In2SbAs [I-42d]
functional: PET-OMAD-S (machine-learned potential)
unit cell volume: 500.4 Å³
number of formula units Z: 4

Zn4AuEr [F-43m, cubic]
functional: PET-OMat-S (machine-learned potential)
unit cell volume (Z = 4): 414.2 Å³

B1 thorium monocarbide
functional: r2SCAN+rVV10
conventional cell volume: 153.0 Å³
number of atoms in the cell: 8

ordered Mg0.5Hg0.5GeTe2 [P2/m, monoclinic]
functional: r²SCAN
unit cell volume (8 atoms): 217.1 Å³